Computed values

formula; space group; case; method; remark; result
EuSHI; No. 186; -; r²SCAN+rVV10; -; magnetic moment on the europium atom 6.86 Bohr magnetons
AuPtTi; No. 129; -; PET-MAD-S 1.6 (machine-learned potential); -; lowest optical phonon frequency at Γ (imaginary shown as negative) 57.82 cm⁻¹
amorphous Al₂O₃-MgO-SiO₂ (molar ratio 43.9:44.6:11.5); -; -; r²SCAN+rVV10; a learned potential made the glass; "harmonic vibrational heat capacity per unit mass at 100 K 0.246 J/g·K; harmonic vibrational heat capacity per unit mass at 150 K 0.427 J/g·K; harmonic vibrational heat capacity per unit mass at 200 K 0.584 J/g·K; harmonic vibrational heat capacity per unit mass at 250 K 0.711 J/g·K; harmonic vibrational heat capacity per unit mass at 300 K 0.811 J/g·K; harmonic vibrational heat capacity per unit mass at 400 K 0.948 J/g·K"
Ba2SrMg; P4mm; (110) surface, 6.0 Å film; r²SCAN; -; "⟨dNN⟩ 3.718 Å; slab thickness d between the centres of the outermost atoms 3.221 Å; shortest nearest-neighbor distance 3.425 Å"